r²SCAN predicts that orthorhombic Ni5AlB2 [Immm, no. 71] has a bulk resistivity times mean free path along the axis where the product is largest of 18.8 ×10⁻¹⁶ Ω m².
r²SCAN gives tetragonal Mg4Rh3Pd [I4/mmm, no. 139] a bulk resistivity times mean free path along the axis where the product is largest of 10.9 ×10⁻¹⁶ Ω m².
r²SCAN gives orthorhombic Mg3NbRh4 [Pmmm, no. 47] a bulk resistivity times mean free path along the axis where the product is largest of 25.1 ×10⁻¹⁶ Ω m².
r²SCAN gives monoclinic MnAs4 [C2/m, no. 12] a bulk resistivity times mean free path along the axis where the product is largest of 126 ×10⁻¹⁶ Ω m².